{"formula": "Mn3Sr4Ge3O15", "sg": "P63/m", "xc": "r²SCAN+U", "electron occupation of the 3d subshell per manganese atom": 4.9, "band center ε_3d − EF of occupied Mn states [eV]": -4.29, "electron occupation of the 4s subshell per germanium atom": 0.5, "band center ε_4s − EF of occupied Ge states [eV]": -8.40, "electron occupation of the 4p subshell per germanium atom": 1.0, "band center ε_4p − EF of occupied Ge states [eV]": -5.46}
{"formula": "RhNi3Si2", "sg": "Pmc21", "xc": "r²SCAN", "electron occupation of the 3d subshell per nickel atom": 8.9, "band center ε_3d − EF of occupied Ni states [eV]": -2.29, "electron occupation of the 4d subshell per rhodium atom": 8.4, "band center ε_4d − EF of occupied Rh states [eV]": -3.25, "electron occupation of the 3p subshell per silicon atom": 3.0, "band center ε_3p − EF of occupied Si states [eV]": -4.81}
{"formula": "Ra2ZrTiO6", "sg": "Fm-3m", "xc": "r²SCAN", "electron occupation of the 4d subshell per zirconium atom": 1.9, "occupied Zr 4d band center relative to the valence band maximum [eV]": -2.68, "electron occupation of the 3d subshell per titanium atom": 2.0, "occupied Ti 3d band center relative to the valence band maximum [eV]": -2.66, "electron occupation of the 2p subshell per oxygen atom": 5.1, "occupied O 2p band center relative to the valence band maximum [eV]": -1.70}
{"formula": "RuBa2OF6", "sg": "Cc", "xc": "r²SCAN", "electron occupation of the 5p subshell per barium atom": 5.9, "occupied Ba 5p band center relative to the valence band maximum [eV]": -11.26, "electron occupation of the 4d subshell per ruthenium atom": 5.9, "occupied Ru 4d band center relative to the valence band maximum [eV]": -3.41, "electron occupation of the 2p subshell per oxygen atom": 4.7, "occupied O 2p band center relative to the valence band maximum [eV]": -5.17}